Computed values

1. YScRh2 (space group Fm-3m): r2SCAN meta-GGA lightness (L*) 73, colour parameter a* 2, b* (CIELAB color) 20, C* (CIELAB color) 20
2. Ni3 Sn2 Zn2 (space group R3m): r2SCAN meta-GGA lightness (L*) 73, colour parameter a* 0.00, b* (CIELAB color) 5, C* (CIELAB color) 5
3. Cu6 Ni1 Sc2 (space group C2/m): r2SCAN meta-GGA lightness (L*) 78, colour parameter a* 2, b* (CIELAB color) 3, C* (CIELAB color) 3
4. La1 Ru1 Zn2 (space group C2/c): r2SCAN meta-GGA lightness (L*) 80, colour parameter a* 0.00, b* (CIELAB color) 3, C* (CIELAB color) 3
5. Ag4 Al3 Mg1 (space group C2/m): r2SCAN meta-GGA lightness (L*) 86, colour parameter a* 0.00, b* (CIELAB color) -2, C* (CIELAB color) 2
6. Ag2Ga5 (space group C2/m): r2SCAN meta-GGA lightness (L*) 91, colour parameter a* 1, b* (CIELAB color) 1, C* (CIELAB color) 1
7. Mg1 Pd1 Pt6 (space group P4/mmm): r2SCAN meta-GGA lightness (L*) 88, colour parameter a* -1, b* (CIELAB color) 5, C* (CIELAB color) 5
8. Ti4Ni4Si7 (space group I4/mmm): r2SCAN meta-GGA lightness (L*) 76, colour parameter a* 0.00, b* (CIELAB color) 6, C* (CIELAB color) 6
9. Hf4AuZnN2 (space group P-6m2): r2SCAN meta-GGA lightness (L*) 77, colour parameter a* 4, b* (CIELAB color) 3, C* (CIELAB color) 5
10. La2 Ni1 Rh2 Si3 (space group Amm2): r2SCAN meta-GGA lightness (L*) 74, colour parameter a* 0.00, b* (CIELAB color) 2, C* (CIELAB color) 2
11. Ca5AgZn4 (space group P4/mmm): r2SCAN meta-GGA lightness (L*) 76, colour parameter a* 2, b* (CIELAB color) -3, C* (CIELAB color) 3
12. ordered Ga0.25Al0.75 (space group I4/mmm): r2SCAN meta-GGA lightness (L*) 96, colour parameter a* 0.00, b* (CIELAB color) -1, C* (CIELAB color) 1
13. Cu1 Fe1 Zr2 (space group Fm-3m): r2SCAN meta-GGA lightness (L*) 74, colour parameter a* 3, b* (CIELAB color) 1, C* (CIELAB color) 4
14. Bi4 Sc2 Sr3 (space group C2/m): r2SCAN+rVV10 lightness (L*) 68, colour parameter a* -4, b* (CIELAB color) 3, C* (CIELAB color) 5
15. Ta2 V4 W5 (space group P-1): r2SCAN meta-GGA lightness (L*) 79, colour parameter a* 0.00, b* (CIELAB color) 2, C* (CIELAB color) 2
16. Mg1 Rh2 Sb1 (space group Fm-3m): r2SCAN meta-GGA lightness (L*) 71, colour parameter a* -3, b* (CIELAB color) 2, C* (CIELAB color) 3
17. Al1 Cu1 Mn2 (space group P4mm): r2SCAN meta-GGA lightness (L*) 76, colour parameter a* 1, b* (CIELAB color) 1, C* (CIELAB color) 2
18. La1 Ni2 Sb1 Sn1 (space group P4/nmm): r2SCAN meta-GGA lightness (L*) 72, colour parameter a* 0.00, b* (CIELAB color) 6, C* (CIELAB color) 6
19. La2 Mg1 Ru2 (space group C2/c): r2SCAN meta-GGA lightness (L*) 77, colour parameter a* 1, b* (CIELAB color) -1, C* (CIELAB color) 1
20. ScZr3Sn2C2 (space group P3m1): r2SCAN meta-GGA lightness (L*) 77, colour parameter a* -2, b* (CIELAB color) 2, C* (CIELAB color) 3
21. Ca1 Ge6 Rh3 (space group Cmcm): r2SCAN meta-GGA lightness (L*) 75, colour parameter a* 2, b* (CIELAB color) 0.00, C* (CIELAB color) 2
22. Ca1 Cu4 In1 (space group F-43m): r2SCAN meta-GGA lightness (L*) 84, colour parameter a* 0.00, b* (CIELAB color) 2, C* (CIELAB color) 2
23. Ni5CuGa4 (space group P4/mmm): r2SCAN meta-GGA lightness (L*) 75, colour parameter a* 2, b* (CIELAB color) 7, C* (CIELAB color) 7
24. Co1 Ga2 Ir2 Mn1 Ti2 (space group P-4m2): r2SCAN meta-GGA lightness (L*) 73, colour parameter a* 0.00, b* (CIELAB color) -4, C* (CIELAB color) 4